Crystal; Space group; Theory; Result
MnCo3Ge2; P-3m1; DFT (r2SCAN); G-modulus 66 GPa
MgTi3Ni4; R-3m; DFT (r2SCAN); "G-modulus 58.0 GPa; Young's modulus of elasticity 153 GPa; Poisson's ratio σ 0.32; D_calc 6.20 g cm⁻³; bulk modulus (K) 143 GPa; universal anisotropy factor A_U 0.04"
VRhP; Pnma; DFT (r2SCAN); "G-modulus 110 GPa; Young's modulus of elasticity 280 GPa; Poisson's ratio σ 0.27; D_calc 7.71 g cm⁻³; bulk modulus (K) 200 GPa; universal anisotropy factor A_U 0.10"
GaCrTi3Se8; R3m; DFT (r2SCAN); "G-modulus 32.8 GPa; Young's modulus of elasticity 82.4 GPa; Poisson's ratio σ 0.26; D_calc 5.19 g cm⁻³; bulk modulus (K) 56.4 GPa; universal anisotropy factor A_U 0.23"
CuCoCrF6; P-31c; r²SCAN+U; "G-modulus 16.9 GPa; Young's modulus of elasticity 47.1 GPa; Poisson's ratio σ 0.39; D_calc 4.48 g cm⁻³; bulk modulus (K) 66.1 GPa; universal anisotropy factor A_U 1.5"
Ba6Bi3O; Cmc21; DFT (PBEsol); "G-modulus 6 GPa; Young's modulus of elasticity 17 GPa"
Cs3GaNb4W4O24; P1; r²SCAN+U; "G-modulus 53 GPa; Young's modulus of elasticity 135 GPa"
ScNb2Ru3; P4/mmm; DFT (r2SCAN); "G-modulus 80.1 GPa; Young's modulus of elasticity 213 GPa; Poisson's ratio σ 0.33; D_calc 9.27 g cm⁻³; bulk modulus (K) 208 GPa; universal anisotropy factor A_U 0.01"
raspite (PbWO4); P21/c; r²SCAN+U; "G-modulus 29 GPa; Young's modulus of elasticity 75 GPa"
Rb2TcH9; P-62m; DFT (r2SCAN); "G-modulus 7.2 GPa; Young's modulus of elasticity 18.9 GPa; Poisson's ratio σ 0.31; D_calc 2.81 g cm⁻³; bulk modulus (K) 16.9 GPa; universal anisotropy factor A_U 0.05"
Y2Mg3Au4; P-3m1; DFT (r2SCAN); "G-modulus 19.4 GPa; Young's modulus of elasticity 53.7 GPa; Poisson's ratio σ 0.38; D_calc 9.12 g cm⁻³; bulk modulus (K) 72.8 GPa; universal anisotropy factor A_U 3.9"
Mn4NiIr2Ga; I-4m2; DFT (r2SCAN); "G-modulus 85 GPa; Young's modulus of elasticity 217 GPa"